Simulation summary

Task: estimate the DFT-r2SCAN result for the 119Sn Mössbauer spectrum of Sn2InMg9 in P4/mmm, tetragonal.
Answer: isomer shift against CaSnO3 or SnO2 (Sn) 2.03 mm/s, quadrupole splitting (Sn) -0.07 mm/s, field gradient Vzz (Sn) 0.89 ×10²¹ V/m² and field gradient's asymmetry (Sn) 0.00

Task: estimate the DFT-r2SCAN result for InAu5Cu in P2_1/m, monoclinic.
Answer: density 16.03 g/cm³, energy above competing phases 26 meV/atom, cohesive energy 3.39 eV/atom and states at Fermi level 0.27 per eV per atom

Task: estimate the r²SCAN+U result for Tl2NiCo3F12 in C2/m.
Answer: sizes of spin moments (with spin-orbit coupling, Ni) 1.72 μB and net spin moment (with spin-orbit coupling) 3.00 μB per formula unit

Task: estimate the DFT-HSE06 result for AcMoO3 in Imma.
Answer: calculated least direct gap 3.12 eV

Task: estimate the DFT-r2SCAN result for iridium(IV) selenide in Pnma, orthorhombic.
Answer: energy above hull 0.0 meV/atom, cohesive energy 4.48 eV/atom, density 9.78 g/cm³ and formation energy with spin-orbit coupling -0.410 eV/atom

Task: estimate the vdW-DF3-opt2 result for 1T-niobium(IV) telluride.
Answer: density 7.33 g/cm³, energy above competing phases 42 meV/atom and states at Fermi level 0.73 per eV per atom
In the lab, NbTe2 (hexagonal) shows a density of 7.6 g/cm³ (298 K).

Task: estimate the DFT-HSE06 result for ZrPbO4 in P2_12_12, orthorhombic.
Answer: calculated band gap 2.67 eV

Q: What does r²SCAN+rVV10 give for Pm-3m TaIr3(100) on P4/nmm SnO(001)?
A: The shortest distance across is 2.48 Å and the interface dipole is 1.44 eV.

Task: estimate the r²SCAN+rVV10 result for PtGeO4 in C2/m, monoclinic.
Answer: volume 11.2 Å³/atom

Q: What does DFT-r2SCAN give for Al12Ga6Ag in R-3, rhombohedral?
A: The field gradient Vzz (Ag) is -0.37 ×10²¹ V/m², the field gradient's asymmetry (Ag) is 0.00, the field gradient Vzz (Ga) is -4.27 ×10²¹ V/m², the field gradient's asymmetry (Ga) is 0.81, the quadrupole coupling size (Ga) is 17.6 MHz and the highest NQR line (Ga) is 9.73 MHz.

Q: What does DFT-r2SCAN give for InNa3Cs2O4 in P2_1/c, monoclinic?
A: The calculated band gap is 2.82 eV.

Q: What does r²SCAN shifted to the HSE06 gap+SOC give for BiSF in P6_3mc, hexagonal?
A: The calculated onset above band gap is 0.27 eV, the onset of direct absorption at 10 per μm is 2.55 eV, the direct absorption at 589 nm is 1.9 per μm and the efficiency of an ideal solar cell 0.5 μm thick by direct absorption is 18.9 %.